Simulation summary

With HISS, we obtain for Hf2ZnGa in Amm2 a calculated band gap of 0.00 eV.

With HSE06, we obtain for As3Ba2BrO6 in P21/m a calculated band gap of 4.78 eV.

Calculations on Be3Se4Zn in I-42m with HSE06 yield a calculated band gap of 3.53 eV.

With r²SCAN+rVV10, we obtain for Al15GeTe8S16 in Cm a calculated band gap of 0.45 eV.

Calculations on O7Si2SnZr in C2 (using the SnZrGe2O7 cell parameters) with B3LYP yield a calculated band gap of 4.67 eV.

Calculations on Mg8NiRh2 in C2/m with r²SCAN yield a calculated band gap of 0.00 eV.

With HISS, we obtain for Br2CaZn in R-3m a calculated band gap of 3.03 eV.

With N12, we obtain for B11 AuTi in P4/nmm a calculated band gap of 0.00 eV.

Calculations on Ge3SeTe2 in Pmmn with GW (G₀W₀@HSE06) yield a calculated band gap of 0.59 eV.

With optB88-vdW, we obtain for GaKPo2 in I4/mcm a calculated band gap of 0.32 eV.

With HSE03, we obtain for CrB-type tantalum monoboride (shear strain of +4.5% between the [100] and [010] directions) a calculated band gap of 0.00 eV. Experimentally, unstrained TaB (Cmcm) has a band gap of 0 eV (a metal, no gap).

With HSE06, we obtain for SrSc2S4 in Pnma a calculated band gap of 2.33 eV.

With HSE06, we obtain for Ca2ZnGe2O7 in P-421m a calculated band gap of 4.91 eV.

With GW (G₀W₀@HSE06), we obtain for LaOSbZn in P4/nmm a calculated band gap of 0.89 eV.

Calculations on InLiPdTh in F-43m with HSE06 yield a calculated band gap of 0.47 eV.

With RS-DDH, we obtain for beta-cristobalite silica in I-42d (uniaxial strain ε = +1% along [100]) a calculated band gap of 10.15 eV. Experiment gives unstrained SiO2 (phase not stated) a band gap of 8.95 eV.

With HSE06, we obtain for BaMoN4Zr in P21/m a calculated band gap of 2.65 eV.

With HSE06, we obtain for La2O7TaY in Cmcm a calculated band gap of 5.00 eV.

With HSE06, we obtain for Hf3Se8Te in R-3m a calculated band gap of 1.58 eV.

Calculations on La2Ag2GeSi in P3m1 with HSE06 yield a calculated band gap of 0.00 eV.

With optB88-vdW, we obtain for a sheet of AuHS in Aem2 (2 layers) a calculated band gap of 2.20 eV.

With HSE06, we obtain for Br2CeO in P21/m a calculated band gap of 2.22 eV.

Calculations on K2Fe4Cm2O11 in Cmmm with HSE06 yield a calculated band gap of 0.00 eV.

With HSE06, we obtain for O11SrTa2V2 in Cm a calculated band gap of 4.20 eV.